When ordered Ge0.25Si0.75O2 (P3221, #154) is calculated with r²SCAN, the magnetization M is 0.00 Bohr magnetons per atom.

We ran r²SCAN on Ti2CoNi (Amm2, #38) and found that its electronic density of states at the Fermi level N(EF) is 0.79 per eV per atom.

When YbNi2P2 (I4/mmm, #139) is calculated with r²SCAN, the interband contribution to ε2 at 3 eV is 9.9 and the interband contribution to ε2 at 5 eV is 7.6.

We ran r²SCAN on Zr2AuGa3 (Cm, #8) and found that its ρλ figure of merit along the worst transport axis is 25.3 ×10⁻¹⁶ Ω m².

When HgMoO4 (C2/c, #15) is calculated with r²SCAN, the zz component of the Mo electric-field-gradient tensor in its principal axis system is -6.72 ×10²¹ V/m², the EFG asymmetry parameter η at the Mo site is 0.98, the Mo quadrupolar coupling constant CQ (absolute value) is 3.57 MHz and the highest NQR transition frequency for Mo is 0.948 MHz.

When Rb2KYF6 (Fm-3m) is calculated with HSE, the ΔHf is -3.45 eV per atom.

We ran r²SCAN on LiFe3Ni3SiP3 (P-6m2, #187) and found that its magnetization M is 0.00 Bohr magnetons per atom.

We ran r²SCAN on TiS (I41md) and found that its volume-normalized absorption cross section of a small nanosphere in water (400–700 nm) is 15 μm²/μm³ and its volume-normalized absorption cross section of a small nanosphere in water (700–1350 nm) is 4.5 μm²/μm³.

We ran r²SCAN on Pd4Zn3Al2 (C2/m, #12) and found that its elastic constant C11 is 217 GPa, its elastic constant C12 is 138 GPa, its elastic constant C13 is 100 GPa, its elastic constant C22 is 220 GPa, its elastic constant C23 is 112 GPa and its elastic constant C33 is 233 GPa.

We ran r²SCAN+SOC on Ta3Te (Pm-3n, #223) and found that its ΔHf is 0.05 eV per atom.

We ran r²SCAN on Nb8Co2RhSb4 (I-42m) and found that its plasma frequency is 1.89 eV, its rms Fermi velocity ⟨v_F²⟩^(1/2) is 1.86 ×10⁵ m/s, its product of electrical resistivity ρ and carrier mean free path λ is 28.5 ×10⁻¹⁶ Ω m², its minimum plasma frequency is 1.80 eV, its maximum Drude plasma frequency is 2.06 eV and its product of resistivity and electron mean free path along the most favourable axis is 22.7 ×10⁻¹⁶ Ω m².

We ran r²SCAN on Be2As2O7 (C2/c) and found that its distance to the convex hull is 41 meV per atom, its cohesive energy per atom is 4.88 eV per atom and its mass per unit volume is 3.87 g/cm^3.

When W4Si3C (Fmm2, #42) is calculated with r²SCAN, the near-Fermi-level density of states (DOS, window half-width ≈ 0.4 eV) is 0.327 states/eV per atom, the maximum zone-centre vibrational frequency of the computational cell is 496.1 1/cm and the formation energy referenced to the P-6m2 phases of WC and WSi is 276.3 meV per atom.

When Tl3At2Br (Immm, #71) is calculated with r²SCAN+SOC, the r2SCAN band gap with spin-orbit coupling is 1.39 eV.

We ran r²SCAN with HSE06 band edges on the Va_Li defect in Li4WO5 (P-1, #2) (Wyckoff position 1f (0.5, 0, 0.5)) and found that its E_ZPL (electron capture, initial charge 0) is 3.74 eV, its reorganisation energy λ for electron capture by a centre of charge 0 is 1.62 eV, its avg. phonon energy (e⁻ capture at q = 0) is 57 meV, its lower bound on the Huang–Rhys factor S for electron capture in charge state 0 is 28.4, its classical barrier height Eb for radiationless electron capture at defect charge 0 is 0.69 eV and its PL peak position for radiative electron capture by the 0 charge state is 2.11 eV.

We ran HSE on CaNbF6 (R-3m, #166) and found that its theoretical energy gap is 2.21 eV.

When Ag3Au3Zn2 (Cmcm, #63) is calculated with r²SCAN, the electronic density of states at the Fermi level N(EF) is 0.30 per eV per atom.

When ZrAsO4 (Cm, #8) is calculated with r²SCAN, the static k value is 11.6.

When RbBeScO3 (P21/m, #11) is calculated with r²SCAN, the effective mass of electrons at an angle of 4° to [101] is 0.60 m₀, the electron effective mass along b is 0.78 m₀ and the effective mass of electrons at an angle of 4° to [10−1] is 1.1 m₀.

We ran r²SCAN on Y8SiP3Se4 (R-3m, #166) and found that its theoretical energy gap is 0.00 eV.

When SrTb2S4 (Pnma, #62) is calculated with r²SCAN, the zz component of the Sr electric-field-gradient tensor in its principal axis system is 0.25 ×10²¹ V/m², the EFG asymmetry parameter η at the Sr site is 0.79, the Sr quadrupolar coupling constant CQ (absolute value) is 1.86 MHz and the highest NQR transition frequency for Sr is 0.294 MHz.

We ran r²SCAN on Ta4AlC3 (P63/mmc, #194) and found that its magnetization M is 0.00 Bohr magnetons per atom.

We ran r²SCAN on sulvanite-type Cu3TaS4 (P-43m, #215) (at a temperature of 600 K) and found that its lattice heat conductivity is 2.2 W/m·K, its isotopically pure κph is 2.2 W/m·K, its polycrystalline lattice thermal conductivity (100 nm grain size) is 1.5 W/m·K, its lattice thermal diffusivity αL is 1.1 mm²/s, its constant-volume heat capacity is 1.95 MJ/(m³ K) and its heat-capacity-weighted anharmonic linewidth (% of frequency) is 6.0.

We ran r²SCAN+rVV10 on Np2OCl8 (Immm) and found that its hole effective mass along the a axis is 2.1 m₀.

We ran HSE06+SOC on n-type carriers in AgTaO3 (P4/mbm, #127) and found that its Seebeck coefficient at 600 K and a carrier concentration of 1e+18 cm⁻³ is -660 μV/K, its Seebeck coefficient at 600 K and a carrier concentration of 1e+19 cm⁻³ is -462 μV/K, its Seebeck coefficient at 600 K and a carrier concentration of 1e+20 cm⁻³ is -268 μV/K and its Seebeck coefficient at 600 K and a carrier concentration of 1e+21 cm⁻³ is -101 μV/K.

When a (001)-oriented SrGeF6 surface (Fm-3m, #225) (12.6 Å thick) is calculated with N12, the surface ionization potential is 8.89 eV.

We ran strained cells' levels (r²SCAN, without spin-orbit coupling) on AgZn2InS4 (I-42m, #121) and found that its electron deformation potential is 5.2 eV.

When MnZr2TaO8 (C2/m, #12) is calculated with r²SCAN+U, the mean Mn spin moment together with the spin it induces in its surroundings is 4 μB.

When CuAg3Br4 (P-43m) is calculated with GGA-PBEsol, the hole effective mass (harmonic mean over directions) is 0.448 m₀, the G_VRH is 5.41 GPa, the aggregate Young's modulus Y (VRH) is 15.53 GPa, the maximum zone-centre vibrational frequency of the computational cell is 158.6 1/cm, the formation energy referenced to the F-43m phases of CuBr and AgBr is 2.362 meV per atom and the Poisson's ratio (Hill) is 0.436.

We ran GGA-PBEsol on MnRu5Al4 (P4/mmm, #123) and found that its near-Fermi-level density of states (DOS, window half-width ≈ 0.2 eV) is 0.725 states/eV per atom, its spin polarisation near the Fermi level is 19.06 %, its G_VRH is 120.2 GPa, its aggregate Young's modulus Y (VRH) is 306.3 GPa, its elastic stiffness coefficient c11 is 347.7 GPa and its elastic stiffness coefficient c12 is 167.5 GPa.

We ran HSE on the H_i defect in kesterite Cu2ZnSnSe4 (I-4, #82) (remark: further charges may be stable) and found that its (+/-) level relative to the valence band maximum is 0.86 eV and its (+/-) level's depth below the conduction band minimum is 0.13 eV.

We ran r²SCAN+rVV10 on a film of HoS(100) (Fm-3m) on HgCdO2(11-1) (C2/m) (remark: this method failed a lab check: work of separation) and found that its work of separation is 3.52 J/m².